Simulation summary

formula	symmetry	theory	crystal density [g/cm³]	energy relative to the most stable decomposition products [meV per atom]	cohesive energy Ec [eV per atom]	Fermi-level density of states [per eV per atom]
Ir2In5	I4/mmm, tetragonal	r2SCAN	10.13	29	3.99	0.48